r²SCAN gives C49 TiSi₂ (at 300 K) a median speed of heat-carrying phonons along the highest-κ direction of 2.9 km s⁻¹ and a median τ of heat-carrying phonons along the κ_max direction of 9.1 ps. r²SCAN+rVV10 predicts that GeAs (R3̄m) has a density of states at the Fermi level of 0.044 per eV per atom.